First-principles data

Q: What does r2SCAN give for cubic Rb3Sc(BO3)2 (Fd-3m, cubic)?
A: The magnetic moment per formula unit is 0.00 μB.

Task: estimate the HSE06 result for trigonal RhCo3Ni2 (P3m1, trigonal) (remark: another spin order may be lower).
Answer: net moment 7.96 μB/formula unit

Task: estimate the PBEsol result for rhombohedral Cs2LiAlF6 (R-3m, rhombohedral).
Answer: total spin moment 0.00 μB per formula unit

Task: estimate the rev-vdW-DF2 result for monoclinic NaBiO2 (Pm, monoclinic).
Answer: total magnetic moment per formula unit 0.00 Bohr magnetons

Task: estimate the r2SCAN+rVV10 result for La3AlO6 (Cmc21).
Answer: net magnetic moment 0.00 μB/formula unit

Q: What does r2SCAN+rVV10 give for tetragonal Ba3Fe2O5Se (P4/mmm, tetragonal) (remark: another spin order may be lower)?
A: The magnetic moment per formula unit is 9.26 μB.

Q: What does r2SCAN+rVV10 give for monoclinic Ti3Te7 (P2_1/m, monoclinic)?
A: The net moment is 0.00 μB/formula unit.

Q: What does r2SCAN give for KLaTiOF6 (P21)?
A: The total magnetic moment per formula unit is 0.00 μB.